According to AMSET without the carriers' screening of phonons (r²SCAN's bands fitted to HSE06's, with spin-orbit coupling), RbInTe₂ (#140) has an AMSET hole drift mobility at T = 600 K of 6 cm²/(V s), an AMSET-calculated p-type power factor maximized over carrier concentration at 600 K of 7.6 μW/(cm K²), a Seebeck coefficient calculated with AMSET at 600 K and a hole concentration of 10¹⁹ cm⁻³ of 435 uV/K, a p-type zT_max at 600 K for an assumed κ_lat of 0.33, an AMSET hole mobility along the second-best axis at 600 K of 6 cm²/(V s) and a hole POP scattering rate at 600 K (undoped crystal) of 275.9 per ps.
According to r²SCAN shifted to the HSE06 gap, KNpF6 (P-31c) has an absorption threshold for vertical transitions at α = 1 μm⁻¹ of 6.53 eV, a calculated absorption threshold measured from the band-gap energy of 2.96 eV, an absorption threshold for vertical transitions at α = 10 μm⁻¹ of 6.67 eV, an optical absorption coefficient for vertical transitions at a wavelength of 589 nm of 0.00 per μm and an ideal solar cell efficiency for a 0.5 μm thick absorber with direct absorption only of 0.0 %.